DFT results

IrAgBr₂F₄ in P1̄, #2 was studied in r²SCAN, where its net magnetic moment μ equals 0.00 Bohr magnetons per atom.
Within r²SCAN, USbBi in P4/nmm, #129 (remark: doubtful: the cells may be in different spin or electronic states, so their differences needn't come from the stated change) is found to have a net magnetic moment μ of 0.70 Bohr magnetons per atom.